At the r²SCAN level, LiCoSe2 (P-3m1) shows an electron density-of-states effective mass of 3.3 m₀, a N_C (300 K) of 1.5e+20 cm^-3, an E_CB2 − E_CB1 of 0.00 eV, an effective hole mass of 0.73 m₀, a valence band DOS mass of 3.2 m₀ and an effective DOS N_v (T = 300 K) of 1.5e+20 cm^-3.
According to r²SCAN, LaPdAuAl2 (P4/nmm) has an unscreened Drude plasma frequency ħω_p of 4.68 eV, an unscreened plasma energy (minimum over polarisation directions) of 3.66 eV, a lowest-energy plasmon of 3.18 eV, a width of the transparency window above the plasmon of 0.00 eV, a localized surface plasmon resonance quality factor −ε_1/ε_2 at 633 nm of 0.45 and an α_s (opaque sample) of 35 %.
At the r2SCAN+rVV10 level, P4/mmm CoPt(001) on Fm-3m NiO(100) (remark: this method failed a lab check: work of separation) shows a W_sep of 2.00 J/m2.
At the r²SCAN level, ScCoSn (P-62m) shows an electronic density of states at the Fermi level N(E_F) of 0.40 per eV per atom.
According to r²SCAN, CaMnFeP2 (I-4m2) has a mean Mn spin moment together with the spin it induces in its surroundings of 3.42 μB and a mean Fe spin moment together with the spin it induces in its surroundings of 2.44 μB.
At the r2SCAN+rVV10 level, K3Ga2Sb2 (Immm) shows a NN Ga–Ga separation of 2.38 Å, a Ga–Sb nearest-neighbor distance of 2.63 Å, a K–Sb nearest-neighbor distance of 3.61 Å and a K–Ga nearest-neighbor distance of 3.66 Å.
At the LDA level, a 2D sheet of PbGeI4 (C2/m) (4 layers) shows an electron effective mass of 0.22 m₀.
According to GGA-PBEsol, bcc Fe (-1.6% uniaxial strain along [111]) has a lattice parameter a of 2.777 Å, a density of 8.660 g/cm³, a mean distance to the closest neighbouring atom of 2.373 Å, a shortest Fe nearest-neighbour distance of 2.373 Å, a d_max from Fe to its first coordination shell of 2.416 Å and a mean transverse strain ε_trans of 0.403 %. As measured, unstrained Fe (α (bcc), Im-3m) has a = 2.866 Å (298 K). As measured, unstrained Fe (α, Im-3m) has a density of 7.87 g/cm³.
At the r2SCAN+rVV10 level, amorphous Si61Ti18P14Zr7 oxide (remark: a learned potential made the glass) shows a density of 2.644 g/cm³, a Young's modulus (Y) of 62.529 GPa, a mean coordination of the cations of 4.289, an average bond length of 1.701 Å and an energy of formation from the elements of -2.960 eV atom⁻¹.
According to HSE, CuBGeS4 (I-4) has a calculated bandgap of 3.0 eV.
At the r2SCAN+rVV10 level, MgSiAs2(101) on Sb2Se3(100) shows a W_sep of 0.36 J/m2, a minimum atom–atom distance between film and substrate of 2.42 Å and an interface dipole Δ of 0.22 eV.
According to HSE, Ca2Cu4SiAs3 (P-4m2) has a D(E) averaged from about 0.4 eV below to about 0.4 eV above E_F of 0.214 states/eV per atom.
According to r²SCAN, Ca3Rh2Zn (R-3c) has a V/N of 24 Å3/atom.
At the r²SCAN level, AuAsO4 (C2/c) shows a ΔH_f of -0.8 eV atom⁻¹.
According to r²SCAN, CaRuRh2Ga4 (R-3m) has a modulus of elasticity in shear of 55.5 GPa, a Young's modulus (Y) of 141 GPa, a transverse contraction ratio of 0.27, a density of 7.73 g/cm³, an incompressibility K of 95.0 GPa and a universal anisotropy of 1.2.
According to r²SCAN, MnCoRh4Ga2 (P4/mmm) has a ΔH_f of -0.5 eV atom⁻¹.
At the r²SCAN level, rock-salt MgS shows an energy per atom referenced to the P3m1 structure of -29.17 meV atom⁻¹.
At the HSE level, a neutral missing Ta atom in TaPd6Al (P4/mmm) (32-atom cell) shows a D(E) averaged from about 0.4 eV below to about 0.4 eV above E_F of 0.404 states/eV per atom.
At the r²SCAN level, LaPtAl3 (I4mm) shows a Pt–Al nearest-neighbor distance of 2.47 Å and a La–Al nearest-neighbor distance of 3.22 Å.
According to r2SCAN+U shifted to the HSE06 gap, W2O2(PO4)(P2O7) (P21/c) has a calculated excess of the optical onset over the energy gap of 0.17 eV, a direct absorption edge (α = 10 μm⁻¹) of 3.59 eV, a direct-transition absorption coefficient α(589 nm) of 0.0057 per μm and an ideal solar cell efficiency for a 0.5 μm thick absorber with direct absorption only of 4.4 %.
According to r²SCAN, G-phase Mn6Ni16Si7 has a one-dimensional rms displacement of Mn atoms at 298 K of 0.084 Å, a one-dimensional rms displacement of Ni atoms at 298 K of 0.067 Å and a one-dimensional rms displacement of Si atoms at 298 K of 0.068 Å.
At the r²SCAN level, Ca3Ta4N8 (R-3m) shows a ΔH_f of -1.4 eV atom⁻¹.
According to r²SCAN, ScFe2Rh4Hg2H (I4/mmm) has a net magnetic moment μ of 0.0 Bohr magnetons per atom.
At the r²SCAN level, SrMgSi2P4 (I-4) shows a ratio of bulk modulus to shear modulus of 2.13, a longitudinal speed of sound of 5.93 km/s, a speed of sound (transverse waves) of 3.19 km/s, a v_m of 3.56 km/s, a Debye temperature of 380 K and a κ_ph,min of 0.88 W/m-K.